First-principles data

Within PBEsol, the Vac_Ca× defect (14-fold site) in Ca₃Pd₂Sn₃ (P-1) (32-atom simulation cell) (remark: doubtful: the average over energy may be far from the value at the Fermi level itself, and can even change the other way) is found to have a density of states N(E) averaged over approximately E_F ± 0.4 eV of 0.452 states/eV per atom.

Within mBEEF, the Y_Nb defect in 2H-niobium disulfide (substitution level 1/8) (remark: doubtful: the cells may differ in a second way, such as a distortion that only some of them made, so their differences needn't come from the stated change) is found to have a density of states N(E) averaged over approximately E_F ± 0.4 eV of 0.491 states/eV per atom.

Within r2SCAN, a neutral U vacancy in U2W (I4/mmm) (27-atom cell) is found to have a density of states N(E) averaged over approximately E_F ± 0.4 eV of 1.923 states/eV per atom.

GaSb (gallium antimonide) (Pa-3) was studied in WC, where its density of states N(E) averaged over approximately E_F ± 0.4 eV equals 0.181 states/eV per atom.

Within PBEsol, the P_C defect (site 1 of 2) in Ti₄C₃Sb (P6₃/mmc) (16.7% P-doped) is found to have a density of states N(E) averaged over approximately E_F ± 0.4 eV of 0.436 states/eV per atom.

Sc₃Ti₃P₂As₃Sb (Cm) (lattice parameters set to Y₃Sc₃P₂As₃Sb values) was studied in HSE12s, where its density of states N(E) averaged over approximately E_F ± 0.4 eV equals 0.385 states/eV per atom.

Within r2SCAN, Hf₂NbC₃ (I4/mmm) is found to have a density of states N(E) averaged over approximately E_F ± 0.4 eV of 0.219 states/eV per atom.

Within LDA, Li4CaPbP2H2 (C2/m) (2 + 2 superlattice) is found to have a density of states N(E) averaged over approximately E_F ± 0.4 eV of 0.114 states/eV per atom.

TiV₃Te₈ (R-3m) (↑↑ spin arrangement) was studied in rVV10+SOC, where its density of states N(E) averaged over approximately E_F ± 0.4 eV equals 0.729 states/eV per atom, its maximum local spin moment equals 1.337 Bohr magnetons and its maximum absolute local orbital moment equals 0.016 Bohr magnetons.

Within r2SCAN, CuO (P42/mmc) is found to have a density of states N(E) averaged over approximately E_F ± 0.4 eV of 0.566 states/eV per atom.

Within r2SCAN, Co₂PtFe₈ (C2/m) is found to have a density of states N(E) averaged over approximately E_F ± 0.4 eV of 0.447 states/eV per atom, a spin polarization near the Fermi level of -42.41 % and a maximum local spin moment of 2.977 Bohr magnetons.

Within rev-vdW-DF2, the Ti_Mo× defect (next to 6 Mo and 2 Ti) in TiMo₈ (I4/mmm) (27-atom simulation cell) is found to have a density of states N(E) averaged over approximately E_F ± 0.4 eV of 0.628 states/eV per atom.

Rb2MnFeC6N6 (Fm-3m) (+1% uniaxial strain along [111], other dimensions held) was studied in AM05, where its density of states N(E) averaged over approximately E_F ± 0.4 eV equals 0.269 states/eV per atom, its spin polarization near the Fermi level equals -89.34 % and its maximum local spin moment equals 0.876 Bohr magnetons.

The Ca_Sr defect in SrMg₄Ge₃ (P4/mmm) (substitution level 1/4) was studied in PBEsol, where its density of states N(E) averaged over approximately E_F ± 0.4 eV equals 0.205 states/eV per atom.

Within WC, a neutral Mo vacancy (site 3 of 3) in TiMo7 (R-3m) (32-atom cell) is found to have a density of states N(E) averaged over approximately E_F ± 0.4 eV of 0.697 states/eV per atom.

La₂AsSe (Pmmn) was studied in HSE06, where its density of states N(E) averaged over approximately E_F ± 0.4 eV equals 0.336 states/eV per atom.

Within LDA, TiSe (titanium monoselenide) (Pnma) is found to have a density of states N(E) averaged over approximately E_F ± 0.4 eV of 0.661 states/eV per atom.

Within PBEsol, the Zn_Ni defect in MoPt₃Ni₃ (P6₃/m) (substitution level 1/12) is found to have a density of states N(E) averaged over approximately E_F ± 0.4 eV of 0.963 states/eV per atom.

Within PBEsol, the O_C defect in Ge₂Si₅C (Amm2) (substitution level 1/4) is found to have a density of states N(E) averaged over approximately E_F ± 0.4 eV of 0.192 states/eV per atom.

The Ga_Sn defect (4-fold site) in Ca₂Rh₄Sn₃Sb (C222) (substitution level 1/9) was studied in BEEF-vdW, where its density of states N(E) averaged over approximately E_F ± 0.4 eV equals 0.515 states/eV per atom.

Within rMS-RPBEl, In₄GaAlN₃As₃ (Cm) is found to have a density of states N(E) averaged over approximately E_F ± 0.4 eV of 0.158 states/eV per atom.

AgAuGe₂Se₂S₄ (Cm) was studied in r²SCAN+D3(BJ), where its density of states N(E) averaged over approximately E_F ± 0.4 eV equals 0.398 states/eV per atom, its shear modulus (VRH average) equals 11.45 GPa, its VRH Young's modulus equals 29.65 GPa, its largest normal-mode wavenumber at the simulation cell's Brillouin-zone center equals 428.2 cm⁻¹ and its Poisson's ratio (Hill) equals 0.295.

Within PBEsol, CdSnAs2 (Ama2) is found to have a density of states N(E) averaged over approximately E_F ± 0.4 eV of 0.137 states/eV per atom and an energy difference ΔE with respect to the I-42d ordered configuration of 31.29 meV/atom.

MnFeNi₅Ga (Amm2) was studied in r2SCAN, where its density of states N(E) averaged over approximately E_F ± 0.4 eV equals 0.672 states/eV per atom, its spin polarization near the Fermi level equals -44.79 % and its maximum local spin moment equals 3.703 Bohr magnetons.